DFT results

MgCdTeSe (Cc) by r2SCAN+rVV10 → field gradient Vzz (Te) -11.4 ×10²¹ V/m², field gradient's asymmetry (Te) 0.61, field gradient Vzz (Se) 7.10 ×10²¹ V/m², field gradient's asymmetry (Se) 0.85
Fe8Mo3W (R3m, #160) by r2SCAN meta-GGA → field gradient Vzz (W) -0.03 ×10²¹ V/m²
C15H14O4S (P-1, #2) by r2SCAN+rVV10 → field gradient Vzz (S) -1.53 ×10²¹ V/m², field gradient's asymmetry (S) 0.16, quadrupole coupling size (S) 2.56 MHz, highest NQR line (S) 1.29 MHz
RuPtAg (P4/nmm) by r2SCAN meta-GGA → field gradient Vzz (Ru) -0.69 ×10²¹ V/m², field gradient's asymmetry (Ru) 0.00, field gradient Vzz (Ag) -0.89 ×10²¹ V/m², field gradient's asymmetry (Ag) 0.00
La6Ge2SiTe3 (C2/m, #12) by r2SCAN+rVV10 → field gradient Vzz (Ge) 1.05 ×10²¹ V/m², field gradient's asymmetry (Ge) 0.10, quadrupole coupling size (Ge) 4.99 MHz, highest NQR line (Ge) 0.831 MHz, field gradient Vzz (Si) 0.42 ×10²¹ V/m², field gradient's asymmetry (Si) 0.23
Ti2La2O5S2 (I4/mmm, #139) by r2SCAN meta-GGA → field gradient Vzz (La) 5.72 ×10²¹ V/m², field gradient's asymmetry (La) 0.00, quadrupole coupling size (La) 28.5 MHz, highest NQR line (La) 6.11 MHz, field gradient Vzz (Ti) 1.95 ×10²¹ V/m², field gradient's asymmetry (Ti) 0.00
C8H18ClLiN2O4 (Fdd2) by r2SCAN+rVV10 → field gradient Vzz (Li) 0.078 ×10²¹ V/m², field gradient's asymmetry (Li) 0.46, quadrupole coupling size (Li) 0.075 MHz, highest NQR line (Li) 0.039 MHz, field gradient Vzz (N) -3.41 ×10²¹ V/m², field gradient's asymmetry (N) 0.03
C13H11BrN2O3S (P21, #4) by r2SCAN+rVV10 → field gradient Vzz (S) 2.95 ×10²¹ V/m², field gradient's asymmetry (S) 0.11, quadrupole coupling size (S) 4.96 MHz, highest NQR line (S) 2.48 MHz, field gradient Vzz (Br) 73.8 ×10²¹ V/m², field gradient's asymmetry (Br) 0.09
Pt5In (Cmmm) by r2SCAN meta-GGA → field gradient Vzz (In) 2.10 ×10²¹ V/m², field gradient's asymmetry (In) 0.34, quadrupole coupling size (In) 39.1 MHz, highest NQR line (In) 6.46 MHz
Zn2Nb3N (P4132, #213) by r2SCAN meta-GGA → field gradient Vzz (Nb) 12.6 ×10²¹ V/m², field gradient's asymmetry (Nb) 0.28, quadrupole coupling size (Nb) 97.3 MHz, highest NQR line (Nb) 16.1 MHz, field gradient Vzz (Zn) -2.85 ×10²¹ V/m², field gradient's asymmetry (Zn) 0.00
MnPd2Te6 (C2/m) by r2SCAN+rVV10 → field gradient Vzz (Mn) 0.69 ×10²¹ V/m², field gradient's asymmetry (Mn) 0.13, quadrupole coupling size (Mn) 5.54 MHz, highest NQR line (Mn) 1.66 MHz, field gradient Vzz (Pd) 1.48 ×10²¹ V/m², field gradient's asymmetry (Pd) 0.91
GaAgLiBr5 (C2/c, #15) by r2SCAN+rVV10 → field gradient Vzz (Ga) 1.50 ×10²¹ V/m², field gradient's asymmetry (Ga) 0.74, quadrupole coupling size (Ga) 6.21 MHz, highest NQR line (Ga) 3.38 MHz
U2TlRb3Te6 (C2/m, #12) by r2SCAN+rVV10 → field gradient Vzz (Tl) 8.36 ×10²¹ V/m², field gradient's asymmetry (Tl) 0.31
Sn4Rh4La3 (I-43m, #217) by r2SCAN meta-GGA → field gradient Vzz (La) -24.4 ×10²¹ V/m², field gradient's asymmetry (La) 0.00, quadrupole coupling size (La) 121 MHz, highest NQR line (La) 26.0 MHz, field gradient Vzz (Rh) -1.71 ×10²¹ V/m², field gradient's asymmetry (Rh) 0.00
Sn3La10Te3 (P-62m, #189) by r2SCAN meta-GGA → field gradient Vzz (Sn) 6.10 ×10²¹ V/m², field gradient's asymmetry (Sn) 0.70, field gradient Vzz (Te) 2.33 ×10²¹ V/m², field gradient's asymmetry (Te) 0.50
UBaNaN3 (C2/c, #15) by r2SCAN meta-GGA → field gradient Vzz (Na) 1.01 ×10²¹ V/m², field gradient's asymmetry (Na) 0.33, quadrupole coupling size (Na) 2.53 MHz, highest NQR line (Na) 1.29 MHz, field gradient Vzz (Ba) 5.14 ×10²¹ V/m², field gradient's asymmetry (Ba) 0.18
K2MnPo2 (Ibam) by r2SCAN+rVV10 → field gradient Vzz (K) -0.52 ×10²¹ V/m², field gradient's asymmetry (K) 0.08, quadrupole coupling size (K) 0.753 MHz, highest NQR line (K) 0.377 MHz, field gradient Vzz (Mn) -0.60 ×10²¹ V/m², field gradient's asymmetry (Mn) 0.84
C7H7CuNO6 (C2/c, #15) by r2SCAN+rVV10 → field gradient Vzz (N) -6.46 ×10²¹ V/m², field gradient's asymmetry (N) 0.16, quadrupole coupling size (N) 3.19 MHz, highest NQR line (N) 2.52 MHz, field gradient Vzz (Cu) 17.9 ×10²¹ V/m², field gradient's asymmetry (Cu) 0.77
Bi2InSr2 (Cmc21, #36) by r2SCAN+rVV10 → field gradient Vzz (In) 7.58 ×10²¹ V/m², field gradient's asymmetry (In) 0.70, quadrupole coupling size (In) 141 MHz, highest NQR line (In) 22.6 MHz
LiI·H2O (Pmma, #51) by r2SCAN+rVV10 → field gradient Vzz (Li) -0.22 ×10²¹ V/m², field gradient's asymmetry (Li) 0.02, quadrupole coupling size (Li) 0.216 MHz, highest NQR line (Li) 0.108 MHz, field gradient Vzz (O) -14.0 ×10²¹ V/m², field gradient's asymmetry (O) 0.76
Fe4LaSi (Cmmm, #65) by r2SCAN meta-GGA → field gradient Vzz (La) -7.52 ×10²¹ V/m², field gradient's asymmetry (La) 0.86, quadrupole coupling size (La) 37.5 MHz, highest NQR line (La) 7.40 MHz, field gradient Vzz (Si) -1.41 ×10²¹ V/m², field gradient's asymmetry (Si) 0.22
CsBr2 (I4/mmm) by r2SCAN+rVV10 → field gradient Vzz (Cs) 2.72 ×10²¹ V/m², field gradient's asymmetry (Cs) 0.00, quadrupole coupling size (Cs) 0.226 MHz, highest NQR line (Cs) 0.048 MHz
Ta4FeZn (P4/mcc) by r2SCAN meta-GGA → field gradient Vzz (Ta) 11.6 ×10²¹ V/m², field gradient's asymmetry (Ta) 0.16, quadrupole coupling size (Ta) 891 MHz, highest NQR line (Ta) 191 MHz, field gradient Vzz (Fe) 0.44 ×10²¹ V/m², field gradient's asymmetry (Fe) 0.00
Sn2Pd2La (P4/nmm, #129) by r2SCAN meta-GGA → field gradient Vzz (La) 2.94 ×10²¹ V/m², field gradient's asymmetry (La) 0.00, quadrupole coupling size (La) 14.6 MHz, highest NQR line (La) 3.14 MHz
PbSn5Br12 (C2/m) by r2SCAN+rVV10 → field gradient Vzz (Pb) 5.32 ×10²¹ V/m², field gradient's asymmetry (Pb) 0.00
C13H14CdCl2N2 (P2/c) by r2SCAN+rVV10 → field gradient Vzz (Cl) 6.59 ×10²¹ V/m², field gradient's asymmetry (Cl) 0.73, quadrupole coupling size (Cl) 13.0 MHz, highest NQR line (Cl) 7.06 MHz
Pd3MgO6 (Cmmm, #65) by r2SCAN meta-GGA → field gradient Vzz (Mg) 2.11 ×10²¹ V/m², field gradient's asymmetry (Mg) 0.41, quadrupole coupling size (Mg) 10.2 MHz, highest NQR line (Mg) 2.95 MHz
YSc2Ag (Immm) by r2SCAN meta-GGA → field gradient Vzz (Y) 4.52 ×10²¹ V/m², field gradient's asymmetry (Y) 0.01, field gradient Vzz (Sc) 3.06 ×10²¹ V/m², field gradient's asymmetry (Sc) 0.26, quadrupole coupling size (Sc) 16.3 MHz, highest NQR line (Sc) 3.46 MHz
SnMg2I6 (C2/m, #12) by r2SCAN+rVV10 → field gradient Vzz (Mg) -0.115 ×10²¹ V/m², field gradient's asymmetry (Mg) 0.82, quadrupole coupling size (Mg) 0.552 MHz, highest NQR line (Mg) 0.150 MHz, field gradient Vzz (Sn) 1.10 ×10²¹ V/m², field gradient's asymmetry (Sn) 0.46
Pt5InTe (P4/mmm) by r2SCAN meta-GGA → field gradient Vzz (In) -1.11 ×10²¹ V/m², field gradient's asymmetry (In) 0.00, quadrupole coupling size (In) 20.7 MHz, highest NQR line (In) 3.45 MHz, field gradient's asymmetry (Te) 0.00
SnPtPd3 (Pnma, #62) by r2SCAN meta-GGA → field gradient Vzz (Sn) 1.80 ×10²¹ V/m², field gradient's asymmetry (Sn) 0.79
Sn3Pd2IrMg3 (P-62m, #189) by r2SCAN meta-GGA → field gradient Vzz (Mg) -1.27 ×10²¹ V/m², field gradient's asymmetry (Mg) 0.60, quadrupole coupling size (Mg) 6.13 MHz, highest NQR line (Mg) 1.73 MHz, field gradient Vzz (Sn) -13.9 ×10²¹ V/m²